{"formula": "PtOF2", "sg": "Cmc21", "xc": "r2SCAN+rVV10", "calculated band gap [eV]": 1.34}
{"formula": "Nb2Mn3Ru", "sg": "P63/mmc, no. 194", "xc": "r2SCAN", "mean Bader charge (Nb) [e]": 0.81, "mean Bader charge (Mn) [e]": -0.08, "mean Bader charge (Ru) [e]": -1.38}
{"formula": "CoIn", "sg": "Pm-3m, no. 221", "case": "lattice parameters set to RhIn values", "xc": "HSE06", "density of states within about 0.2 eV of the Fermi level [states/eV per atom]": 0.552, "spin polarisation near the Fermi level [%]": -73.58, "largest spin moment on one atom [μB]": 1.779}
{"formula": "Ba6Co2ON6", "sg": "R-3, no. 148", "xc": "HSE06", "calculated band gap [eV]": 0.00}
{"formula": "SnS2", "sg": "Fd-3m, no. 227", "case": "3 GPa", "xc": "GLLB-SC", "hole mass (harmonic mean over directions) [m_e]": 0.817}
{"formula": "MgTlI3", "sg": "P21/m, no. 11", "xc": "r2SCAN+rVV10+SOC", "hole mass (harmonic mean over directions) [m_e]": 0.560}
{"formula": "BaNi2S4", "sg": "P21/m", "case": "(100) surface, ending in S over S and 2 Ni, from the bulk band edges", "xc": "r2SCAN", "surface ionization energy [eV]": 5.43}
{"formula": "Ta4Tc", "sg": "R-3m, no. 166", "xc": "r2SCAN", "net magnetic moment [μB per atom]": 0.00}
{"formula": "MgNi2P2", "sg": "I4/mmm, no. 139", "xc": "optPBE-vdW", "formation energy [eV per atom]": -0.52}
{"formula": "HoGa2", "sg": "P6/mmm", "xc": "r2SCAN", "nearest neighbours (Ga–Ga) [Å]": 2.40, "nearest neighbours (Ho–Ga) [Å]": 3.15}
{"formula": "Zr2NiAu", "sg": "P4mm", "xc": "SevenNet-0 (machine-learned potential)", "formation energy [eV per atom]": -0.33}
{"formula": "NO2F", "sg": "P21/c", "xc": "r2SCAN+rVV10", "distance to the next valence band [eV]": 0.00}
{"formula": "BaAg2In", "sg": "R-3m, no. 166", "xc": "r2SCAN", "volume [Å³ per atom]": 28.9}
{"formula": "Au2CrO2", "sg": "P-3m1, no. 164", "xc": "PBEsol+DMFT", "largest lasting moment of a d shell in the paramagnet [μB]": 2.857, "largest instantaneous moment of a d shell [μB]": 3.026}
{"formula": "Ca2Ru3O8", "sg": "C2/m", "xc": "r2SCAN", "field gradient Vzz (Ca) [×10²¹ V/m²]": -2.39, "field gradient's asymmetry (Ca)": 0.32, "quadrupole coupling size (Ca) [MHz]": 2.36, "highest NQR line (Ca) [MHz]": 0.501}
{"formula": "WPd2", "sg": "Immm, no. 71", "xc": "AM05", "volume [Å³ per atom]": 14.4}
{"formula": "C20H18N4O15P2V4", "sg": "P-1, no. 2", "xc": "r2SCAN+rVV10", "calculated band gap [eV]": 1.09}
{"formula": "Li2Ba2Cd", "sg": "Immm, no. 71", "xc": "r2SCAN", "field gradient Vzz (Li) [×10²¹ V/m²]": 0.12, "field gradient Vzz (Ba) [×10²¹ V/m²]": 2.03, "field gradient's asymmetry (Ba)": 0.87, "quadrupole coupling size (Ba) [MHz]": 11.6}
{"formula": "V2Mo2O11", "sg": "R-3m, no. 166", "xc": "HSE06", "calculated layer band gap [eV]": 1.88}
{"formula": "TaPt2Cu", "sg": "Pmmn, no. 59", "xc": "r2SCAN", "volume [Å³ per atom]": 14.8}
{"formula": "Ag2CdSnTe2Se2", "sg": "Fmm2, no. 42", "case": "V(Se), defect formation energy minimized over growth conditions", "xc": "r2SCAN+rVV10 with HSE06 band edges", "remark": "further charges may be stable", "formation energy with Fermi level at valence band top (charge 0) [eV]": 1.58}
{"formula": "MgZn5S4Se2", "sg": "P3m1", "case": "-2% biaxial strain in the (0001) plane", "xc": "MACE-MPA-0 (machine-learned potential)", "energy relative to the unstrained cell [meV/atom]": 7.021, "mean in-plane stress, positive in tension [GPa]": -2.641}
{"formula": "CeAgI6", "sg": "P-1, no. 2", "xc": "r2SCAN+rVV10", "field gradient Vzz (Ag) [×10²¹ V/m²]": 3.35, "field gradient's asymmetry (Ag)": 0.12}
{"formula": "LiTlCdTe2", "sg": "C2/m", "xc": "HSE06", "calculated least direct gap [eV]": 2.07, "calculated band gap with spin-orbit coupling [eV]": 1.74, "calculated least direct gap with spin-orbit coupling [eV]": 1.86}
{"formula": "CsAg3Se2", "sg": "C2/m, no. 12", "case": "p-type conduction", "xc": "HSE06+SOC", "Seebeck coefficient at 900 K (doping 1e+18 per cm³) [μV/K]": 558, "Seebeck coefficient at 900 K (doping 1e+19 per cm³) [μV/K]": 474, "Seebeck coefficient at 900 K (doping 1e+20 per cm³) [μV/K]": 280}
{"formula": "GaAs", "sg": "P63/mmc, no. 194", "xc": "HSE06", "remark": "doubtful: it includes the strain energy of another functional's geometry", "formation energy [eV per atom]": -0.01, "experiment": "GaAs (zincblende, F-43m): formation enthalpy -74.1 kJ/mol, or -0.384 eV/atom (298.15 K)"}
{"formula": "K3FeSe3", "sg": "P21/c, no. 14", "xc": "r2SCAN+rVV10", "mean electron effective mass [electron masses]": 40.00}
{"formula": "Ag2HgGeS2Te2", "sg": "Fmm2", "case": "on the lattice of Ag2HgSnS2Te2", "xc": "r2SCAN", "remark": "without LO-TO splitting", "highest zone-center phonon frequency [cm⁻¹]": 330}
{"formula": "Mn2PtSe6", "sg": "C2/m, no. 12", "case": "300 K", "xc": "r2SCAN+rVV10", "lattice thermal conductivity within one 100 nm grain (a) [W/(m K)]": 4.5, "lattice thermal conductivity within one 100 nm grain (b) [W/(m K)]": 16, "lattice thermal conductivity within one 100 nm grain (c) [W/(m K)]": 3.5}
{"formula": "AlTaO4", "sg": "C2/m", "xc": "r2SCAN", "remark": "without LO-TO splitting", "highest zone-center phonon frequency [cm⁻¹]": 954}
{"formula": "CuPtF6", "sg": "Cc, no. 9", "xc": "r2SCAN", "mean phonon frequency (Cu) [cm-1]": 205, "mean phonon frequency (Pt) [cm-1]": 193, "mean phonon frequency (F) [cm-1]": 335}
{"formula": "CaZnAs", "sg": "C2/m, no. 12", "case": "(010) facet, film thickness 10.5 Å", "xc": "HSE06", "surface electron affinity [eV]": 2.74}